Computed values

crystal; space group; method; result
BaAlGeH; No. 156; r2SCAN; "volume of the conventional unit cell (Z = 1) 86.08 Å³; volume per atom 21.52 Å³"
Na5HCl4; No. 139; r2SCAN; volume of the conventional unit cell (Z = 2) 419.7 Å³